{"formula": "YBiO2Cl2", "sg": "P4mm", "xc": "r2SCAN", "conventional cell volume [Å³]": 106.6, "number of formula units Z": 1}
{"formula": "Cs2Sr2PuO6", "sg": "C2/m", "xc": "r2SCAN+U", "conventional cell volume [Å³]": 469.9, "number of formula units Z": 2}
{"formula": "Na2Tl10O5Cl2", "sg": "P2/m", "xc": "r2SCAN+rVV10", "conventional cell volume (19 atoms) [Å³]": 443.5}
{"formula": "TiCo2As12", "sg": "C2/c", "xc": "PBE", "conventional cell volume [Å³]": 1110, "number of formula units Z": 4}
{"formula": "GaAmO3", "sg": "P6_3/mmc", "xc": "r2SCAN", "conventional cell volume [Å³]": 133.1, "number of formula units Z": 2}
{"formula": "Yb3LuMg3Al", "sg": "R-3m", "xc": "r2SCAN", "conventional cell volume (hexagonal axes, 24 atoms) [Å³]": 630.7}
{"formula": "RbY2H7", "sg": "P-3m1", "xc": "PBE", "conventional cell volume [Å³]": 116.2, "number of formula units Z": 1, "volume per atom [Å³]": 11.62}
{"formula": "PtRhB2", "sg": "I-4m2", "xc": "rev-vdW-DF2", "conventional cell volume [Å³]": 108.2, "number of atoms in the cell": 8}